| Formula | Symmetry | Case | Method | Remark | Result |
|---|---|---|---|---|---|
| tetragonal CaSiP₂ | I4̄2d | - | r2SCAN | - | cell volume per atom 21.6 Å^3/atom |
| rhombohedral Sb₃As | R3̄m | - | r2SCAN | - | calculated density 6.083 g/cm^3; average nearest-neighbor distance 2.713 Å; lattice parameter a 8.371 Å; As-site bond length averaged over the 3 nearest neighbours 2.713 Å |
| β-In0.25Ga1.75O3/β-AlIn0.25Ga0.75O3 on β-Ga2O3(001) | - | - | a dielectric-dependent hybrid with spin–orbit coupling | this method failed a lab check: barrier for holes | valence band offset of β-In₀.₂₅Ga₁.₇₅O₃ with respect to β-AlIn₀.₂₅Ga₀.₇₅O₃ 0.143 eV |
| α-zinc metaphosphate | - | Li in an interstitial position, under the most favorable growth conditions for the defect | r2SCAN with HSE06 band edges | further charges may be stable | formation energy (EF = Eg/2) 0.28 eV |
| monoclinic Cu₂CaSnSSe₃ | Cm | - | HSE06 | - | calculated lowest direct bandgap 1.601 eV |
| LaPt3Au9 | C2/m | - | r2SCAN | - | lightness (L*) 79; redness (a*) 1; CIELAB b* (+ yellow, − blue) 2; CIELAB chroma C* 2 |
| trigonal TlHgFeF₆ | P3̄1c | - | r2SCAN+U | - | convex hull distance ΔE_hull 46 meV/atom; calculated density 5.88 g/cm^3; ΔEf with SOC -2.100 eV per atom |
| monoclinic K₂CmF₇ | C2/c | - | r2SCAN | - | effective density of states in the valence band at 300 K 9.7e+20 per cm³; energy separation to the next valence band of the same spin 0.00 eV; splitting between the highest spin-up and highest spin-down valence states 0.21 eV |
| K2TiO3 | Cmcm | at 300 K | r2SCAN | - | a-axis lattice thermal conductivity 1.2 W/(m·K); lattice thermal conductivity along [010] 1.5 W/(m·K); lattice part of the thermal conductivity along c 4.6 W/(m·K) |
| cubic In₄Pd₄BiSb₃ | P4̄3m | - | HSE06 | - | bulk modulus B 88 GPa |
| cubic YCu₃O₄ | Pm3̄n | - | r2SCAN | - | cell volume per atom 10.9 Å^3/atom |
| film of PbS(100) [Fm3̄m] on ThOTe(001) [P4/nmm] | - | - | r2SCAN+rVV10 | - | work of interfacial separation 0.385 J/m²; shortest nearest-neighbor distance across the interface 3.37 Å; interfacial dipole energy -0.217 eV |
| anti-ReO3 copper nitride | - | (210) facet, outermost layer Cu, subsurface Cu₂N, from the bulk band edges | HSE06 | - | surface electron affinity (EA) 4.41 eV |
| monoclinic Al₃AsTe₃ | Cm | - | r2SCAN+rVV10 | - | Al-projected mean phonon frequency 283 cm^-1; As-projected mean phonon frequency 167 cm^-1; Te-projected mean phonon frequency 103 cm^-1 |
| Ni2ZrSnO6 | R3 | at 300 K | r2SCAN+U | - | lattice thermal conductivity κL of an individual 100 nm crystallite along the a axis 6.8 W/(m·K); single-grain lattice thermal conductivity κl (b axis, 100 nm grain) 6.8 W/(m·K); lattice thermal conductivity along the c axis within a single 100 nm grain 7.1 W/(m·K) |
| hexagonal LaPdBi | P6₃mc | - | r2SCAN+rVV10 | - | cell volume per atom 26.0 Å^3/atom |